{"compound": "TaPt₂Pd", "space_group": "Pmmn", "method": "PBEsol+DMFT", "electronic heat capacity coefficient γ [mJ/(mol K²)]": 3.752}
{"compound": "VMo₂ (001) surface", "space_group": "C2/m", "system": "film thickness 4.4 Å", "method": "PBEsol+DMFT", "electronic heat capacity coefficient γ [mJ/(mol K²)]": 13.695}
{"compound": "TaWMo₄", "space_group": "Cmmm", "system": "(010) biaxial strain, ε = -3%", "method": "PBEsol+DMFT", "electronic heat capacity coefficient γ [mJ/(mol K²)]": 7.338}
{"compound": "Pd4Cd3", "space_group": "R-3", "system": "on the lattice of Pd4In3", "method": "PBEsol+DMFT", "electronic heat capacity coefficient γ [mJ/(mol K²)]": 6.839}
{"compound": "Ta₅Ru", "space_group": "Cmmm", "method": "PBEsol+DMFT", "electronic heat capacity coefficient γ [mJ/(mol K²)]": 11.148}
{"compound": "RuZn₆", "space_group": "Fm3̄m", "method": "PBEsol+DMFT", "electronic heat capacity coefficient γ [mJ/(mol K²)]": 6.958}
{"compound": "Ni₂Co₅Cu", "space_group": "Cmmm", "system": "in the unit cell of Pt₂Co₅Cu", "method": "PBEsol+DMFT", "electronic heat capacity coefficient γ [mJ/(mol K²)]": 227.92}
{"compound": "Zr₂TiSe₃Te₃", "space_group": "P3m1", "system": "at 3 GPa", "method": "PBEsol+DMFT", "electronic heat capacity coefficient γ [mJ/(mol K²)]": 6.129}
{"compound": "Pt₂NiPdSi₂", "space_group": "P4̄m2", "method": "PBEsol+DMFT", "electronic heat capacity coefficient γ [mJ/(mol K²)]": 1.500}
{"compound": "Rh₂CoPtAl₄", "space_group": "R3̄m", "system": "(0001) biaxial strain, ε = +2%", "method": "PBEsol+DMFT", "electronic heat capacity coefficient γ [mJ/(mol K²)]": 31.976}
{"compound": "Ca₃V₂O₇", "space_group": "I4/mmm", "method": "PBEsol+DMFT", "electronic heat capacity coefficient γ [mJ/(mol K²)]": 14.22}
{"compound": "TaNbVN₃", "space_group": "P3m1", "system": "(0001) biaxial strain, ε = +1%", "method": "PBEsol+DMFT", "electronic heat capacity coefficient γ [mJ/(mol K²)]": 1.086}